{"formula": "Ba2CaPt4Bi3", "sg": "No. 115", "xc": "r2SCAN+rVV10", "unit cell volume (10 atoms) [Å³]": 261.2}
{"formula": "P2Se3 (diphosphorus triselenide)", "sg": "No. 14", "xc": "rev-vdW-DF2", "remark": "doubtful: it relaxed to a cell whose proportions differ from the given one's by over 8%", "cell volume V [Å³]": 486.1, "number of atoms in the cell": 20}
{"formula": "La4Rh4AlIn", "sg": "No. 12", "xc": "DFT (r2SCAN)", "cell volume [Å³]": 456.2, "number of atoms in the cell": 20}
{"formula": "Y2RuCo3", "sg": "No. 166", "xc": "HISS", "unit cell volume (hexagonal axes, 18 atoms) [Å³]": 312.9}
{"formula": "AgSbTe2 (silver antimony telluride)", "sg": "No. 166", "xc": "r2SCAN+rVV10", "cell volume V (hexagonal axes, 12 atoms) [Å³]": 333.6, "volume per atom [Å³]": 27.80}
{"formula": "Mn2FePd", "sg": "No. 123", "xc": "optB88-vdW", "unit cell volume (Z = 1) [Å³]": 52.37, "volume per atom [Å³]": 13.09}
{"formula": "Zr5P2S4", "sg": "No. 166", "xc": "r2SCAN+rVV10", "conventional cell volume (hexagonal axes) [Å³]": 638.2, "number of formula units Z": 3}
{"formula": "Ti3Nb3Pt2", "sg": "No. 155", "xc": "revTPSS", "cell volume (hexagonal axes, Z = 3) [Å³]": 392.2}
{"formula": "CoFe2", "sg": "Fmmm", "xc": "MACE-MPA-0 (machine-learned potential)", "unit cell volume (12 atoms) [Å³]": 140.4}
{"formula": "C15 CaPd2", "sg": "No. 227", "xc": "revTPSS", "volume of the unit cell [Å³]": 445.5, "number of formula units Z": 8}
{"formula": "HgAl4", "sg": "No. 166", "xc": "DFT (r2SCAN)", "conventional cell volume (hexagonal axes) [Å³]": 534.9, "number of formula units Z": 6, "volume per atom [Å³]": 17.83}
{"formula": "Cs2MgAs2", "sg": "No. 72", "xc": "r2SCAN+rVV10", "unit cell volume [Å³]": 829.8, "number of formula units Z": 4}